{"formula": "MoCrC2", "sg": "P-6m2", "xc": "MACE-MPA-0 (machine-learned potential)", "shear modulus (Hill average) [GPa]": 141.8, "Young's modulus (Hill average) [GPa]": 371.9, "elastic constant C11 [GPa]": 515.9, "elastic constant C12 [GPa]": 223.3, "elastic constant C13 [GPa]": 213.7, "elastic constant C33 [GPa]": 630.1}
{"formula": "BaCd4Al12S21", "sg": "Fmm2", "xc": "DFT (r2SCAN)", "formation energy [eV per atom]": -1.22}
{"formula": "RbYS4", "sg": "P4/nbm", "case": "at 300 K", "xc": "DFT (r2SCAN)", "cubic forces at classical thermal displacements percent of harmonic": 19, "four phonon percent of heat carrying phonons scattering": 9, "tunnelling percent of conductivity": 6}
{"formula": "AgCuBaO2", "sg": "C2/c", "xc": "DFT (PBEsol)", "theoretical band gap [eV]": 1.72}
{"formula": "Al3Fe4Ge", "sg": "Im-3m", "xc": "DFT (PBEsol)", "net magnetic moment [μB per atom]": 0.21}
{"formula": "Zr3TiN", "sg": "Pm-3m", "xc": "DFT (r2SCAN)", "field gradient Vzz (Zr) [×10²¹ V/m²]": -13.4, "field gradient's asymmetry (Zr)": 0.00, "quadrupole coupling size (Zr) [MHz]": 57.1, "highest NQR line (Zr) [MHz]": 17.1, "field gradient Vzz (Ti) [×10²¹ V/m²]": 0.00, "field gradient Vzz (N) [×10²¹ V/m²]": 0.00}
{"formula": "MnAl2I2Cl6", "sg": "C2/m", "xc": "hybrid DFT (HSE06)", "sizes of the largest moments within atomic spheres (Mn) [μB]": 4.50}
{"formula": "NaNpO5C", "sg": "Pmn2_1", "xc": "DFT (r2SCAN)", "mean phonon frequency (Na) [cm-1]": 158, "mean phonon frequency (Np) [cm-1]": 135, "mean phonon frequency (C) [cm-1]": 1012, "mean phonon frequency (O) [cm-1]": 465}
{"formula": "CuNbO3", "sg": "P21/c", "case": "Mg on Cu's site, in the growth that favours it most", "xc": "r2SCAN with HSE06 band edges", "remark": "further charges may be stable", "formation energy with Fermi level at valence band top (charge 0) [eV]": 1.31}
{"formula": "Sr5As2P6", "sg": "C2/m", "xc": "r2SCAN+rVV10", "mean on site force constant (Sr) [N/m]": 78, "mean on site force constant (As) [N/m]": 111, "mean on site force constant (P) [N/m]": 153}
{"formula": "MgNb4O10", "sg": "P1", "xc": "DFT (r2SCAN)", "mean Bader charge (Mg) [e]": 1.75, "mean Bader charge (Nb) [e]": 2.67, "mean Bader charge (O) [e]": -1.24}
{"formula": "BaSr2Cu2", "sg": "P4/mbm", "xc": "DFT (r2SCAN)", "mean Bader charge (Ba) [e]": 0.44, "mean Bader charge (Sr) [e]": 1.14, "mean Bader charge (Cu) [e]": -1.36}
{"formula": "WO3", "sg": "Pbcn", "case": "at 3 GPa", "xc": "hybrid DFT (HSE06)", "lowest optical phonon at the zone centre (negative if imaginary) [cm⁻¹]": -35.93}
{"formula": "TiN(100) contact to 1L MoSe2", "xc": "r2SCAN+rVV10", "unrelaxed work of separation [J/m²]": 0.874, "spacing [Å]": 2.89, "work function of the contact [eV]": 2.81, "change of vacuum level on adding the sheet [eV]": 1.23}
{"formula": "CsPuS2O8", "sg": "R-3", "xc": "r2SCAN+U", "mean Bader charge (Cs) [e]": 0.93, "mean Bader charge (Pu) [e]": 2.32, "mean Bader charge (S) [e]": 4.08, "mean Bader charge (O) [e]": -1.43}
{"formula": "Ba5Si2As", "sg": "I4/mcm", "xc": "DFT (r2SCAN)", "bulk over shear modulus": 1.71, "longitudinal sound speed [km/s]": 3.35, "transverse sound speed [km/s]": 1.92, "mean sound speed [km/s]": 2.13, "Debye temperature [K]": 191, "minimum lattice thermal conductivity [W/(m K)]": 0.36}